Computed values

HfAg$_{5}$ (P-62m, #189) | LDA | volume of the conventional unit cell (6 atoms) 99.74 Å³
Sn$_{2}$BiGaSe$_{2}$S$_{3}$ (Cm, #8) | PBEsol | volume of the conventional unit cell (Z = 2) 458.8 Å³ | volume per atom 25.49 Å³
ordered Sn$_{0.5}$Si$_{0.5}$C (P6$_{3}$mc, #186) | PBE | unit cell volume (8 atoms) 106.8 Å³
CaScMg4Cu4 (P-1) | LDA | unit-cell volume 190.2 Å³ | number of atoms in the cell 10 | volume per atom 19.02 Å³